Simulation summary

Rb3Lu2Sc7Te12 [C2/m] by DFT (PBEsol) => unit-cell volume (Z = 2) 1400 Å³, volume per atom 29.16 Å³
Li4MnNi3O8 [R-3m, rhombohedral] by r2SCAN meta-GGA => cell volume (hexagonal axes) 403.7 Å³, number of formula units Z 3, volume per atom 8.410 Å³
AlPd2Zr [R-3m, rhombohedral] by r2SCAN meta-GGA => volume of the unit cell (hexagonal axes) 812.6 Å³, number of formula units Z 12
C13H14O3 [P-1, triclinic] by r2SCAN+rVV10 => cell volume (Z = 2) 525.6 Å³
Mg2AsI [R3m] by PET-OMat-S (machine-learned potential) => cell volume V (hexagonal axes) 396.5 Å³, number of atoms in the cell 12, volume per atom 33.04 Å³
ordered In0.25Ga0.75N [P-4m2, tetragonal] by PET-MAD-S 1.6 (machine-learned potential) => unit cell volume (8 atoms) 98.73 Å³
Au2Ta3 [I4/mmm, tetragonal] by optB86b-vdW => unit cell volume (Z = 2) 175.1 Å³, volume per atom 17.51 Å³
NdPtSi [I4_1md, tetragonal] by r2SCAN meta-GGA => unit-cell volume 255.8 Å³, number of atoms in the cell 12